Computed values

InAsO3 [R3m], valence-band holes; r2SCAN + spin-orbit coupling; S at carrier concentration 1e+18 cm⁻³ and T = 600 K 800 μV K⁻¹; S at carrier concentration 1e+19 cm⁻³ and T = 600 K 602 μV K⁻¹; S at carrier concentration 1e+20 cm⁻³ and T = 600 K 407 μV K⁻¹; S at carrier concentration 1e+21 cm⁻³ and T = 600 K 228 μV K⁻¹
Zn2PtHf [F-43m]; DFT (r2SCAN); N(E_F) with SOC 0.39 per eV per atom; E_coh (SOC) 4.14 eV/atom
CaBa2C6O6N6 [R-3], mobile electrons; HSE06 + spin-orbit coupling; S at carrier concentration 1e+18 cm⁻³ and T = 300 K -736 μV K⁻¹; S at carrier concentration 1e+19 cm⁻³ and T = 300 K -538 μV K⁻¹; S at carrier concentration 1e+20 cm⁻³ and T = 300 K -340 μV K⁻¹; S at carrier concentration 1e+21 cm⁻³ and T = 300 K -146 μV K⁻¹
MoNb2Hf [Immm]; DFT (PBEsol) (remark: without LO-TO splitting); highest optical phonon frequency at Γ 202 1/cm
SnTiO4 [Cm], Va_O, site 2a at 0.12 0 0.78; r2SCAN with HSE06 band edges (remark: further charges may be stable); (+/2+) defect level above the top of the valence band 3.19 eV; (+/2+) defect level below the bottom of the conduction band 0.48 eV
FeLi2TeO6 [P1]; r2SCAN+U; Fe–O nearest-neighbor distance 1.85 Å; Te–O nearest-neighbor distance 1.87 Å; Li–O nearest-neighbor distance 1.94 Å
CuNi2Sr [R-3m]; DFT (r2SCAN); Ni–Cu nearest-neighbor distance 2.38 Å; Sr–Ni nearest-neighbor distance 2.79 Å
Ca2RhCu3Ga4 [P-4m2]; DFT (r2SCAN); hyperbolic bandwidth 0.00 eV; mean interband ε″ (800–2500 nm) 46
AlLaGeO5 [C2/c]; DFT (r2SCAN); electron mass 11° off the ab-plane normal 0.43 m₀; electron mass parallel to the b-axis 0.44 m₀; electron effective mass along a direction 11° from [100] 0.47 m₀
NpLiCl6 [R-3]; hybrid DFT (HSE06); theoretical E_g 2.55 eV
Hg2MgSSe2 [Cmc21], (110) slab, 12.6 Å film; hybrid DFT (HSE06); average distance from each atom to its closest neighbor 2.503 Å; film thickness t from the outermost nuclear positions 10.99 Å; minimum interatomic distance 2.371 Å
amorphous Ta74Hf26 oxide; r2SCAN+rVV10 (remark: a learned potential made the glass); mass per unit volume 8.02 g cm⁻³
SrGa2S4 [Cccm], at 600 K; DFT (r2SCAN); cubic anharmonic force as a percentage of the harmonic force at classical thermal displacements 24; Γ_4ph as a percentage of Γ_total for heat-carrying phonons 13; Wigner coherence term as a percentage of total κ_L 10
RuOF3 [P212121]; DFT (r2SCAN); electron DOS effective mass 12 m₀; conduction band effective density of states N_c at room temperature 9.9e+20 cm⁻³; energy separation to the next conduction band of the same spin 0.00 eV; hole eff. mass 1.4 m₀; hole DOS effective mass 5.4 m₀; VB effective density of states at room temperature 3.1e+20 cm⁻³
GaFeTb3S7 [P63]; DFT (r2SCAN); net non-4f magnetic moment 0.00 μB per formula unit
CaO2 [Cmcm], on the lattice of SrO2; hybrid DFT (HSE06); lowest zone-center optical phonon frequency (negative if imaginary) 77.19 1/cm